First-principles data

When Cu5SnO4(BO3)2 [P21/c] is calculated with r2SCAN, the energy above hull is 43 meV/atom, the cohesive energy is 4.95 eV/atom, the density is 5.50 g/cm³ and the formation energy with spin-orbit coupling is -1.424 eV/atom.
We ran r2SCAN with spin–orbit coupling on Y2MnIr3Si4 [P-4m2] and found that its magnetic anisotropy constant is 0.62 MJ/m³ and its magnetic anisotropy energy is 0.65 meV per magnetic atom.
When AuCuSc2Te4 [#121] (keeping the AuCuIn2Te4 lattice) is calculated with HISS, the computed band gap is 1.89 eV.
When LaCo5Zn7 [Imm2] is calculated with r2SCAN with spin–orbit coupling, the spin magnetisation is 0.45 T.
When LaFeSn [#129] is calculated with r2SCAN, the field gradient Vzz (Sn) is -2.12 ×10²¹ V/m² and the field gradient's asymmetry (Sn) is 0.29.
We ran r2SCAN+rVV10 on Sr2Ag3AuSb4 [#115] and found that its volume is 25.6 Å³ per atom.
We ran r2SCAN+rVV10 on tetragonal Mo3B2(201) deposited on rhombohedral boron subphosphide (10-11) and found that its shortest distance across is 1.90 Å and its interface dipole is -0.666 eV.
When Ag2Cu2F7 [#12] is calculated with r2SCAN+U, the nearest neighbours (Cu–F) is 1.88 Å and the nearest neighbours (Ag–F) is 2.13 Å.
We ran r2SCAN on Ti3Cu3O [#227] and found that its permittivity at 633 nm (ε2) is 18.
When KScMnCl6 [#149] is calculated with HSE06, the largest spin moment on one atom is 4.627 μB.
We ran r2SCAN and r2SCAN+rVV10 on SrAs2O4 [#5] (remark: signs depend on the cell's orientation) and found that its electrons' part of the Pockels coefficient (r22) is -0.35 pm/V, its electrons' part of the Pockels coefficient (r32) is 0.03 pm/V, its electrons' part of the Pockels coefficient (r12) is 0.16 pm/V, its electrons' part of the Pockels coefficient (r61) is 0.14 pm/V, its electrons' part of the Pockels coefficient (r52) is 0.03 pm/V and its electrons' part of the Pockels coefficient (r43) is 0.02 pm/V.
We ran r2SCAN on Y2Pt2Zn15 [#166] and found that its unscreened plasma energy of free electrons is 4.26 eV, its least unscreened plasma energy over polarisations is 3.90 eV, its lowest plasmon is 13.72 eV, its plasmonic quality −ε1/ε2 at 633 nm is 0.61, its sunlight absorbed by an opaque piece is 32 % and its daylight through a 10 nm film is 28 %.
We ran r2SCAN on BaRu4As12 [Im-3] and found that its electrons per atom (filled shells, Ba 5p) is 5.9, its band centre from the Fermi level (filled shells, Ba 5p) is -12.85 eV, its electrons per atom (filled shells, Ru 4d) is 7.5, its band centre from the Fermi level (filled shells, Ru 4d) is -1.82 eV, its electrons per atom (filled shells, As 4s) is 1.7 and its band centre from the Fermi level (filled shells, As 4s) is -10.62 eV.
We ran SevenNet-l3i5 (machine-learned potential) on AuCuGa2Se4 [#82] (keeping the AuCuIn2Se4 lattice) and found that its lowest optical phonon at the zone centre (negative if imaginary) is 11.66 cm⁻¹.
We ran r2SCAN on a neutral B vacancy in Sr7Zr(BO3)6 [R-3] (B-rich) and found that its unrelaxed formation energy is 10.84 eV and its change of net moment is 1 μB.
When Cs5KH6 [#12] is calculated with r2SCAN+rVV10, the distance to the next valence band is 0.20 eV.